First-principles data

Formula  Symmetry  System  Functional  Result
Bi3(TeO6)(BO3)  P6_3  -  r²SCAN  G 37.2 GPa; modulus of elasticity 94.8 GPa; Poisson's coefficient ν 0.27; density 7.67 g cm⁻³; hydrostatic bulk modulus 70.0 GPa; A^U 0.19
Ga2BP3  I-4m2  -  PET-OMAD-S (machine-learned potential)  lowest optical phonon frequency at Γ (imaginary shown as negative) 95.48 1/cm
W2MnFe5B2  P4/mbm  -  r²SCAN  mean Bader atomic volume of tungsten 14.1 Å^3; mean Bader atomic volume of manganese 10.6 Å^3; mean Bader atomic volume of iron 10.3 Å^3; mean Bader atomic volume of boron 7.8 Å^3
Zn3InAlSe6  R3  -  r²SCAN  powder d_eff 12.8 pm/V; maximum SHG coefficient d for parallel pump and harmonic polarizations 25.3 pm/V; Miller's rule coefficient Δ 0.089 pm/V
Sr2ZnBiAs  Cmc2_1  -  r²SCAN+rVV10  electron effective mass along c 0.40 m_e; m_e* along a 0.51 m_e; m_e*[010] 2.5 m_e
beta-zirconium nitride bromide  -  temp. 300 K  r²SCAN+rVV10  κ_L along a 19 W m⁻¹ K⁻¹; b-direction phonon thermal conductivity k_ph 19 W m⁻¹ K⁻¹; c-axis lattice thermal conductivity 1.7 W m⁻¹ K⁻¹
Mg4TiZn5  P4/mmm  -  r²SCAN  mean Bader atomic volume of magnesium 6.4 Å^3; mean Bader atomic volume of titanium 12.5 Å^3; mean Bader atomic volume of zinc 26.0 Å^3
Rb3Mg2Br7  Cmmm  -  HSE06  calculated energy band gap 4.49 eV